Calculated properties

Within DFT-r2SCAN, YAsO (space group Imm2, #44) is found to have an energy above the ground-state hull of 8 meV per atom, a cohesion energy of 5.82 eV per atom, a D(E_F) of 0.12 per eV per atom, a bare Sommerfeld coefficient of 0.87 mJ/(mol K²) and a theoretical density of 5.40 g/cm³.
K3AgCu2Br8 (space group P-3m1) was studied in r²SCAN+U+rVV10, where its energy above the ground-state hull equals 67 meV per atom, its D(E_F) equals 0.30 per eV per atom, its bare Sommerfeld coefficient equals 9.8 mJ/(mol K²) and its theoretical density equals 3.90 g/cm³.
Within DFT-r2SCAN, U3Co4Ge7 (space group I4/mmm) is found to have an energy above the ground-state hull of 21 meV per atom, a cohesion energy of 4.83 eV per atom, a D(E_F) of 0.72 per eV per atom, a bare Sommerfeld coefficient of 23.9 mJ/(mol K²), a theoretical density of 10.32 g/cm³ and a ΔH_f (incl. SOC) of -0.377 eV per atom.
LaSc₂Zn (space group Immm, #71) was studied in DFT-r2SCAN, where its energy above the ground-state hull equals 92 meV per atom, its cohesion energy equals 3.49 eV per atom, its D(E_F) equals 1.01 per eV per atom, its bare Sommerfeld coefficient equals 9.56 mJ/(mol K²) and its theoretical density equals 4.83 g/cm³.
Within DFT-r2SCAN, CrFe₃Rh₆ (space group P2₁/m, #11) is found to have an energy above the ground-state hull of 93 meV per atom, a cohesion energy of 5.12 eV per atom, a D(E_F) of 0.75 per eV per atom, a bare Sommerfeld coefficient of 17.7 mJ/(mol K²) and a theoretical density of 10.33 g/cm³.
In₂SnBi₃ (space group P2₁/m, #11) was studied in r²SCAN+rVV10, where its energy above the ground-state hull equals 67 meV per atom, its cohesion energy equals 2.69 eV per atom, its D(E_F) equals 0.48 per eV per atom, its bare Sommerfeld coefficient equals 6.72 mJ/(mol K²), its theoretical density equals 9.16 g/cm³ and its ΔH_f (incl. SOC) equals 0.037 eV per atom.
Within DFT-r2SCAN, TbNiGa2 (space group Cmcm) is found to have an energy above the ground-state hull of 14 meV per atom, a D(E_F) of 0.37 per eV per atom, a bare Sommerfeld coefficient of 3.44 mJ/(mol K²) and a theoretical density of 8.63 g/cm³.
Within DFT-r2SCAN, Zr₃Co₈Ga (space group P3m1, #156) is found to have an energy above the ground-state hull of 74 meV per atom, a cohesion energy of 5.02 eV per atom, a D(E_F) of 0.75 per eV per atom, a bare Sommerfeld coefficient of 21.4 mJ/(mol K²) and a theoretical density of 8.33 g/cm³.